* C20H14ClFeNO2 (P-1, no. 2): r2SCAN+rVV10 volume of the conventional unit cell (Z = 2) 768.3 Å³
* ordered LiCuSe0.5Te0.5 (P-6m2, no. 187): HSE06 volume of the conventional unit cell 112.2 Å³, number of atoms in the cell 6, volume per atom 18.70 Å³
* Pd2Ni7Y3 (R-3m, no. 166): r²SCAN volume of the conventional unit cell (hexagonal axes, Z = 3) 539.3 Å³
* ZnEuSbF (P4/nmm, no. 129): r²SCAN volume of the conventional unit cell 170.1 Å³, number of atoms in the cell 8, volume per atom 21.26 Å³
* SrLu2O4 (strontium lutetium oxide) (Fd-3m, no. 227): r²SCAN volume of the conventional unit cell (Z = 8) 887.0 Å³
* thortveitite-type Mg2As2O7 (C2/m): HSE06 volume of the conventional unit cell (Z = 2) 260.3 Å³
* ThSi (thorium monosilicide) (Fm-3m, no. 225): GGA-PBEsol volume of the conventional unit cell 212.5 Å³, number of formula units Z 4
* Pd9V2Ta (P-3m1, no. 164): GGA-PBEsol volume of the conventional unit cell (Z = 1) 173.8 Å³
* BaAlBO3F2 (P63/m): PET-OMAD-S (machine-learned potential) volume of the conventional unit cell 191.7 Å³, number of atoms in the cell 16
* PdPtSi2 (Pmn21): rMS-RPBEl volume of the conventional unit cell (Z = 2) 118.4 Å³
* ScBiCl6 (P-31c, no. 163): r²SCAN volume of the conventional unit cell 490.2 Å³, number of atoms in the cell 16, volume per atom 30.64 Å³
* TiB2O5 (R3m, no. 160): r2SCAN+U volume of the conventional unit cell (hexagonal axes, 48 atoms) 469.4 Å³
* In6NAs5 (P3m1): GGA-PBEsol volume of the conventional unit cell (12 atoms) 310.6 Å³
* bcc gold: GGA-PBE (remark: doubtful) volume of the conventional unit cell 36.01 Å³, number of atoms in the cell 2
* mixed-valence perovskite AuCsI3: GGA-PBE volume of the conventional unit cell 898.0 Å³, number of atoms in the cell 20
* CrLa6Ge2Se14 (P1, no. 1): r2SCAN+rVV10 volume of the conventional unit cell (Z = 1) 607.7 Å³